Computed values

## Rh(111) on an Al-terminated LiAlO$_{2}$(101) (γ-LiAlO2 structure) substrate
r2SCAN+rVV10 results
remark: this method failed a lab check: a work of adhesion's change between two substrates
work of separation W$_{sep}$: 1.66 J m⁻²
work of adhesion (limited to the metal's work of cohesion): 1.66 J m⁻²
contact angle θ: 112 degrees

## InSe on BiTeBr
r2SCAN+rVV10 results
binding energy per unit area: 10.3 meV Å⁻²
d$_{interlayer}$: 3.44 Å
interface dipole (ID): -0.00437 eV

## CuNbO$_{3}$ (C2/m)
DFT-r2SCAN results
electron polaron coupling constant α: 3.31
e⁻ polaron binding energy: 241 meV
mean polar LO phonon energy: 71 meV

## BaInSi (Imma)
DFT-r2SCAN results
ε″ (interband, 0.5 eV): 32
ε″ (interband, 0.75 eV): 25
ε″ (interband, 1 eV): 21
ε″ (interband, 1.25 eV): 17
ε″ (interband, 1.5 eV): 14
ε″ (interband, 2 eV): 10

## AlN, complex of nitrogen-site sulfur and a nitrogen interstitial
DFT-r2SCAN results
metastable (0/−) CTL above the VBM: 4.60 eV

## Fe3Ni12Ge (P4/mmm)
DFT-r2SCAN results
principal component of the electric field gradient at the germanium site: 0.62 ×10²¹ V/m²
Ge-site field-gradient asymmetry parameter: 0.00
Ge quadrupolar coupling constant C$_{Q}$ (absolute value): 2.92 MHz
highest NQR transition frequency for Ge: 0.487 MHz

## GaLa$_{2}$Ru$_{2}$ (Cmce)
DFT-r2SCAN results
real relative permittivity (n² − k²) at 633 nm: 2.4
imaginary permittivity ε″ at 633 nm: 28

## BaSr14Mg (Amm2)
DFT-r2SCAN results
Ba-site field-gradient asymmetry parameter: 0.90
Mg-site field-gradient asymmetry parameter: 0.95

## Cl$_{6}$KNiTl (P$\bar{3}$1c)
r2SCAN+U+rVV10 results
nearest-neighbour Ni–Cl distance: 2.42 Å
nearest-neighbour Tl–Cl distance: 2.60 Å
nearest-neighbour K–Cl distance: 3.07 Å

## Ga$_{2}$La$_{3}$ (C2/c)
DFT-r2SCAN results
nearest-neighbour spacing d(Ga–Ga): 2.64 Å
nearest-neighbour La–Ga distance: 3.17 Å
nearest-neighbour spacing d(La–La): 3.26 Å

## Ni$_{7}$W (Fm$\bar{3}$m)
OFR2 results
remark: doubtful: it includes the strain energy of another functional's geometry
E$_{f}$: 0.0 eV/atom

## MgO2 (Pa-3), B substituting for O, 1 in 32
DFT-HSE06 results
remark: doubtful: it includes the strain energy of another functional's geometry
substitution energy E$_{sub}$: 4.4 eV

## GeNi$_{2}$O$_{4}$ (Fd$\bar{3}$m), (310) surface plane
r2SCAN+U+rVV10 results
surface energy: 2.2 J m⁻²

## L10 PtV, (101) surface plane, thickness t = 11.0 Å
MEAM (force field) results
surface energy: 2.3 J m⁻²

## CuHfInS$_{4}$ (Imma), vacancy on the indium sublattice, in the growth environment that most promotes this defect
r2SCAN with HSE06 band edges results
remark: further charges may be stable
defect formation energy at the valence band maximum (q = +1): 1.92 eV
defect formation energy at the valence band maximum (q = -1): 2.94 eV
defect formation energy at the valence band maximum (q = -2): 3.76 eV
defect formation energy at the valence band maximum (q = -3): 4.00 eV

## AuKNa$_{2}$O$_{2}$ (Pnnm)
DFT-r2SCAN results
electron density-of-states effective mass: 2.7 m₀
conduction band effective density of states N$_{c}$ at 300 K: 1.1e+20 per cm³
CB1–CB2 separation: 0.15 eV
effective mass of a hole (m*$_{h}$): 12 m₀
valence-band density-of-states effective mass: 17 m₀
hole effective density of states (Nv) at 300 K: 1.7e+21 per cm³